PBE0 gives PoO2 [Fm-3m] a calculated min. direct gap of 5.02 eV, a mass per unit volume of 10.03 g/cc and an energy above the convex hull of competing phases of 101 meV/atom. Measurements on PoO2 (Fm-3m) find a density of 8.9 g/cm³ (cubic, 298 K).
r²SCAN predicts that Cd₇BeS₆Se₂ [P3m1, no. 156] ((112̄0) biaxial strain, ε = +2%) has a directionally averaged hole effective mass (harmonic mean) of 0.470 m₀, a strain energy Es of 4.816 meV/atom and a ⟨σ∥⟩ (tension positive) of 1.682 GPa.
r²SCAN+SOC predicts that the (100) surface of AuCu2Zn [I4/mmm] (7.5 Å film) has a γ_surf of 1.39 J/m^2.
GGA-PBEsol gives RuAl2 [Fddd] (-1% biaxial strain in the (100) plane) a lowest optical phonon frequency at Γ (imaginary shown as negative) of 130.8 cm⁻¹.